{"formula": "SrCu2SiS4", "sg": "P-421m", "xc": "r2SCAN meta-GGA", "unit-cell volume (16 atoms) [Å³]": 333.9}
{"formula": "Al3PAsSb", "sg": "No. 156", "xc": "PBE+D3", "unit-cell volume [Å³]": 145.9, "number of formula units Z": 1, "volume per atom [Å³]": 24.31}
{"formula": "Cs3Li2Br5", "sg": "Imm2", "xc": "AM05", "unit-cell volume [Å³]": 692.9, "number of formula units Z": 2}
{"formula": "RbNaCuAs", "sg": "No. 11", "xc": "r2SCAN meta-GGA", "unit-cell volume [Å³]": 221.1, "number of formula units Z": 2}
{"formula": "NbPt2Se6", "sg": "C2/m", "xc": "rev-vdW-DF2", "unit-cell volume (Z = 2) [Å³]": 408.6, "volume per atom [Å³]": 22.70}
{"formula": "TaW2ReP4", "sg": "C2", "xc": "optB88-vdW", "unit-cell volume [Å³]": 238.8, "number of atoms in the cell": 16}
{"formula": "CaAl2P2", "sg": "No. 166", "xc": "DFT-LDA", "unit-cell volume (hexagonal axes) [Å³]": 307.7, "number of formula units Z": 3}
{"formula": "AlTe", "sg": "No. 194", "xc": "r2SCAN+rVV10", "unit-cell volume (8 atoms) [Å³]": 250.7, "volume per atom [Å³]": 31.34}